Computed values

Task: estimate the GGA-PBEsol result for the Rh-Co-Ti compound Rh<sub>3</sub>Co<sub>4</sub>Ti (Pmm2).
Answer: electronic density of states near the Fermi level (within about 0.4 eV) 1.190 states/eV per atom, spin polarization near the Fermi level -9.37 % and largest on-site spin moment 1.720 μB

Task: estimate the optB88-vdW result for Hf8Ni4As3P (Cm).
Answer: electronic density of states near the Fermi level (within about 0.4 eV) 0.671 states/eV per atom

Q: What does HISS give for Ag substituting for Pt (site 2 of 3) in SrPt3 (C2/m) (1 in 27)?
A: The electronic density of states near the Fermi level (within about 0.4 eV) is 0.411 states/eV per atom.

Q: What does r2SCAN-L give for Ca2SiTe4 (P2/m)?
A: The electronic density of states near the Fermi level (within about 0.4 eV) is 0.483 states/eV per atom.

Q: What does rVV10 give for the point defect Cl<sub>S</sub> (3-fold site) in LaCr<sub>6</sub>S<sub>8</sub> (lanthanum chromium sulfide) (R-3) (1/16 substitution)?
A: The electronic density of states near the Fermi level (within about 0.4 eV) is 0.412 states/eV per atom.

Task: estimate the HSE06 result for As1 Mn1 O1 Zn1 (P4/nmm) (remark: doubtful).
Answer: electronic density of states near the Fermi level (within about 0.4 eV) 0.231 states/eV per atom

Task: estimate the r²SCAN result for Sn substituting for Ge in BaMgAgGe2 (I-4m2) (1 in 10).
Answer: electronic density of states near the Fermi level (within about 0.4 eV) 0.273 states/eV per atom

Task: estimate the TM result for C2 Ge5 Si6 Sn1 (R3m).
Answer: electronic density of states near the Fermi level (within about 0.4 eV) 0.079 states/eV per atom